{"compound": "LaSb3O9", "space_group": "Cmcm", "system": "at 600 K", "method": "r2SCAN", "frequency below which heat is carried (50%) [cm-1]": 71, "frequency below which heat is carried (90%) [cm-1]": 250}
{"compound": "ZnPdPt₂O₆", "space_group": "Cmmm, #65", "system": "at T = 300 K", "method": "r2SCAN", "frequency below which heat is carried (50%) [cm-1]": 63, "frequency below which heat is carried (90%) [cm-1]": 217}
{"compound": "Ga₂GeSe", "space_group": "I-42d, #122", "system": "at T = 300 K", "method": "r2SCAN", "frequency below which heat is carried (50%) [cm-1]": 47, "frequency below which heat is carried (90%) [cm-1]": 110}
{"compound": "Cu₆TaNbS₈", "space_group": "P-4m2, #115", "system": "at T = 300 K", "method": "r2SCAN", "frequency below which heat is carried (50%) [cm-1]": 38, "frequency below which heat is carried (90%) [cm-1]": 68}